First-principles data

formula & space group & case & theory & remark & result \\
\hline
Ba2YFe3O8 & P4/mmm, tetragonal & - & r2SCAN+U & without scattering by spins & a-axis lattice thermal conductivity κ_lat at 300 K (r2SCAN+U, phonon BTE) 5.60 W/m·K; r2SCAN+U phonon thermal conductivity in the b direction at 300 K from the Boltzmann transport equation 5.60 W/m·K; lattice thermal conductivity along the c axis at 300 K (BTE, r2SCAN+U) 2.50 W/m·K; largest eigenvalue of κ_lat (r2SCAN+U, phonon BTE, T = 300 K) 5.60 W/m·K; directionally averaged isotopically pure lattice thermal conductivity κ_lat at 300 K from the Boltzmann transport equation with r²SCAN+U 4.58 W/m·K \\
La6Sb4O12Te3 & Fd-3m, cubic & - & r²SCAN & - & maximum phonon frequency 639 cm-1; mean vibrational frequency 246 cm-1; θD (from mean phonon frequency) 471 K; max. phononic bandgap width 26 cm-1; zero-point vibrational energy (ZPVE) 45.7 meV/atom; specific heat capacity at constant volume cV (T = 298 K) 0.284 kJ/(kg K) \\
a-Hf18.4Zr12.5Al5.9O48.7N14.6 & - & - & r2SCAN+rVV10 & a learned potential made the glass & phonon heat capacity Cv(500 K) in the harmonic approximation 0.397 kJ/(kg K); phonon heat capacity Cv(600 K) in the harmonic approximation 0.412 kJ/(kg K) \\
indium sesquiselenide & Imm2, orthorhombic & Sn at the In position & HSE06 & further charges may be stable & charge-state transition level (0/1+) referenced to the VBM 1.12 eV; charge-state transition level (0/1+) under the CBM 0.01 eV \\
ScYAl2N4 & P2/m, monoclinic & - & r²SCAN & - & E_f -1.60 eV/atom \\
CoIr4Ga3 & I4/mmm, tetragonal & - & r²SCAN & - & resistivity–mean free path product along the worst axis 23.3 ×10⁻¹⁶ Ω m²; current spin polarization 40 % \\
V4Rh5 & I4/mmm, tetragonal & - & r²SCAN & - & calculated band gap Eg 0.00 eV \\
Au(100)/HfSiO4(110) stack & - & - & r2SCAN+rVV10 & - & shortest distance across the interface 2.49 Å; potential step due to the interface dipole 0.588 eV \\
KZn(CO3)F & P-6c2 & - & r²SCAN & signs depend on the cell's orientation & piezoelectric constant d22 -1.8 pC/N \\
lanthanum(III) fluoride & Pmmn, orthorhombic & - & r²SCAN & - & stiffness matrix element C44 61.8 GPa; stiffness matrix element C55 22.5 GPa; stiffness matrix element C66 66.8 GPa \\
CaLaRh2 & Fm-3m, cubic & - & r²SCAN & - & imaginary part of the interband dielectric function at 0.5 eV 47; imaginary part of the interband dielectric function at 0.75 eV 43; imaginary part of the interband dielectric function at 1 eV 38; imaginary part of the interband dielectric function at 1.25 eV 21; imaginary part of the interband dielectric function at 1.5 eV 16; imaginary part of the interband dielectric function at 2 eV 12 \\
Cu2MgO4 & Cmcm, orthorhombic & - & HSE06 & - & calculated min. direct gap 1.94 eV \\
Y2P4O13 & C222_1, orthorhombic & (100) slab, terminated by half a layer of O, with 2 O (out of PO2), half a layer of Y2P2O4, P (out of PO2), half a layer of O and O beneath & r²SCAN & - & shift of the outer O atoms toward the vacuum, relative to the slab midplane -0.15 Å \\
Y3Co2Ge3 & Cmcm & - & r²SCAN & - & electron occupation of the 4p subshell per germanium atom 3.1; band center ε_4p − EF of occupied Ge states -2.78 eV \\
SrPtBr6 & R-3, rhombohedral & on the lattice of SrNiBr6 & r²SCAN & - & C33 53.05 GPa; C44 14.56 GPa; ν_VRH 0.348; polycrystalline P-wave velocity 3.101 km/s; polycrystalline shear wave velocity 1.496 km/s; Debye temperature (elastic) 162.6 K \\
NaLa2Se3 & P-3m1 & - & SCAN & doubtful: it includes the strain energy of another functional's geometry & E_f -2.06 eV/atom \\
CoFeAlS4 & P4_122, tetragonal & - & r²SCAN & - & E_f -0.79 eV/atom \\
Hg3Sb2At2 & P-1, triclinic & - & r2SCAN+rVV10 & - & Sb-site Vzz -18.8 ×10²¹ V/m²; Sb quadrupolar asymmetry parameter ηQ 0.74; Sb NQCC (absolute value) 246 MHz; maximum antimony nuclear quadrupole resonance (NQR) frequency 68.1 MHz; At-site Vzz 98.6 ×10²¹ V/m²; At quadrupolar asymmetry parameter ηQ 0.12 \\
CuIn5Se8 & P-42m, tetragonal & - & Boltzmann equation in r2SCAN & - & Wigner coherence term as a fraction of the total lattice thermal conductivity at 300 K (r2SCAN, Boltzmann transport) 2.99 %; κL,max/κL,min at 300 K (r2SCAN, BTE) 1.14; minimum over directions of the lattice thermal conductivity κl at 300 K from r2SCAN Boltzmann transport 3.26 W/m·K; average phonon linewidth-to-frequency ratio at 300 K from the Boltzmann transport equation with r2SCAN 1.40 %; κl,avg at T = 300 K (r²SCAN) 3.56 W/m·K \\
La6InSb & P4/mmm, tetragonal & - & r²SCAN & - & In-site Vzz -1.46 ×10²¹ V/m²; In quadrupolar asymmetry parameter ηQ 0.00; In NQCC (absolute value) 27.2 MHz; maximum indium nuclear quadrupole resonance (NQR) frequency 4.53 MHz; Sb-site Vzz -1.53 ×10²¹ V/m²; Sb quadrupolar asymmetry parameter ηQ 0.00 \\
ScCu4Al & F-43m, cubic & Zn at the Al position, 1 in 4 & LDA & - & density of states within about 0.4 eV of the Fermi energy 0.359 states/eV per atom \\
Cd5ZnSSe5 & R3, rhombohedral & -0.5% biaxial strain in the (0001) plane & r2SCAN+rVV10 & - & strain energy 0.380 meV/atom; mean biaxial stress (tension positive) -0.459 GPa \\
In6N2PAs3 & P3m1, trigonal & - & PBEsol & - & volume per atom 23.1 Å³/atom \\
Ba3MnO5 & I4/mcm, tetragonal & - & HSE06 & - & calculated min. direct gap 2.79 eV \\
Er2NiAs2 & P63/mmc & - & r2SCAN + spin-orbit coupling & The undoped crystal's own electrons and holes change the coefficient by 10 μV/K or more up to 10²¹ per cm³ at 300 K, up to 10²¹ at 600 K and up to 10²¹ at 900 K, and the second set's often at heavier doping and lower temperature too. Those values, of which some even have their sign reversed, hang on the overlap, and on giving electrons and holes the same relaxation time. r2SCAN can close a real gap. In the DFT code and without spin-orbit coupling, HSE06 gives these bands no gap & 300 K thermoelectric power (TEP) without doping -10 μV/K; 600 K thermoelectric power (TEP) without doping -19 μV/K; 900 K thermoelectric power (TEP) without doping -25 μV/K \\
CoNi3Ir2 & Fddd, orthorhombic & - & r²SCAN & - & electronic DOS at the Fermi energy 0.94 per eV per atom \\
Na2MoO2Se2 & C2/c, monoclinic & - & r²SCAN & - & static dielectric constant 7.8 \\
lanthanum oxysulphate & C2/c, monoclinic & Mg at the La position & r2SCAN with HSE06 band edges & - & number of singly occupied orbitals in the +2 charge state 1; number of singly occupied orbitals in the +1 charge state 0.00; number of singly occupied orbitals in the -1 charge state 0.00 \\
Ba3Fe2O5Te & P4/mmm, tetragonal & - & r²SCAN & - & specific heat capacity at constant volume cV (T = 298 K) 0.330 kJ/(kg K) \\
Tl4Zn3F10 & I4/mmm, tetragonal & - & r²SCAN & - & E_above_hull 0.0 meV/atom; cohesive energy (E_coh) 3.56 eV/atom; calculated density 7.76 g/cc; DFT+SOC formation energy -2.249 eV/atom \\
lanthanum hydride oxide & P4/nmm, tetragonal & - & r²SCAN & - & B0 102 GPa \\
CdZn4Se5 & P3m1 & - & r²SCAN & - & density-of-states mass of conduction electrons 0.13 m0; electron effective density of states (Nc) at 300 K 1.2e+18 per cm³; energy separation to the next conduction band 0.43 eV; hole effective mass 1.2 m0; hole DOS effective mass 1.6 m0; VB effective density of states at 300 K 4.9e+19 per cm³ \\